First-principles data

[r2SCAN+SOC] trigonal ZnPd₆La₂ (P3̄m1, no. 164), neutral Pd monovacancy, 27-atom supercell, elemental reference states (remark: doubtful: it includes the strain energy of another functional's geometry): formation enthalpy = 1.5 eV
[r²SCAN] Sc2C (P-3m1), neutral Sc vacancy, Sc-rich: formation enthalpy = 3.9 eV
[rVV10] Ge2BiGaTe5 (R3m), neutral Bi vacancy, 36-atom cell, from the pure elements (remark: doubtful): formation enthalpy = 1.7 eV
[r2SCAN+rVV10] tetragonal SnIn₂ZnAs₄ (I4̄2m, no. 121), neutral As monovacancy, As-rich limit: formation enthalpy = 2.3 eV
[PBEsol] tetragonal AuCu₃La₂As₄ (P4̄m2, no. 115), neutral La monovacancy, 40-atom supercell, elemental reference states: formation enthalpy = 3.6 eV
[PBEsol] Ga3NAs2 (C2221), neutral N vacancy, 24-atom cell, from the pure elements (remark: doubtful: it relaxed to a cell whose proportions differ from the given one's by over 8%): formation enthalpy = 2.0 eV
[MACE-MPA-0 (machine-learned potential)] BaSr2InO (P4/mmm), neutral Sr vacancy, 30-atom cell, from the pure elements: formation enthalpy = 1.1 eV
[LDA] trigonal In₂PAs (P3m1, no. 156), neutral As monovacancy (site 3 of 4), 48-atom supercell, elemental reference states (remark: doubtful: it includes the strain energy of another functional's geometry): formation enthalpy = 2.7 eV